Simulation summary

Compound, Symmetry, System, Functional, Remark, Result
Ni5GaTe2, I4/mmm, -, r2SCAN, -, magnetic moment per atom 0.00 μ_B/atom
orthorhombic Ca2MnTcN4 (calcium manganese technetium nitride), #59, -, r2SCAN, -, E_above_hull 29 meV per atom; E_coh per atom 4.89 eV atom⁻¹; theoretical density 4.28 g/cm3
Ga6AlInAs7Sb, Cm, -0.5% uniaxial strain along [001], PET-OMat-S (machine-learned potential), -, strain energy Es 0.165 meV per atom; uniaxial stress (tension positive) -0.433 GPa
berndtite (tin disulfide), #164, substitutional nitrogen on the sulfur site, r²SCAN+rVV10 with HSE06 band edges, further charges may be stable, number of unpaired electrons (q = +3) 0.00; number of unpaired electrons (q = 0) 1; number of unpaired electrons (q = -1) 0.00
HgMg7S6Se2, P3m1, -, HSE06, -, E_form -1.34 eV atom⁻¹
half-Heusler VRuSb, -, -, r²SCAN+SOC, "The undoped crystal's own electrons and holes change the coefficient by 10 μV/K or more up to 10¹⁹ per cm³ at 600 K and up to 10²⁰ at 900 K, and the second set's often at heavier doping and lower temperature too. Those values, of which some even have their sign reversed, hang on the gap, and on giving electrons and holes the same relaxation time. HSE06 gives these bands a gap of 1.05 eV", 300 K intrinsic carrier concentration 1.5e+16 cm⁻³; 600 K intrinsic carrier concentration 3.2e+18 cm⁻³; 900 K intrinsic carrier concentration 3e+19 cm⁻³
trigonal Ba3Ga2Ge4O14, #150, valence-band holes, r²SCAN+SOC, "The holes are so heavy that they may hop rather than move in bands, which the calculation assumes", maximum PF/τ at 300 K 9.0 ×10¹⁰ W/(m K² s); maximum PF/τ at 600 K 13 ×10¹⁰ W/(m K² s); maximum PF/τ at 900 K 14 ×10¹⁰ W/(m K² s)
triclinic MgZnCdGe3As6, #1, -, r2SCAN, -, mean interatomic distance between cadmium and its 4 nearest neighbouring atoms 2.596 Å